[SevenNet-l3i5 (machine-learned potential)] Pb3HfTi2Se9 [Cmmm]: volume of the conventional unit cell = 808.9 Å³, number of formula units Z = 2, volume per atom = 26.96 Å³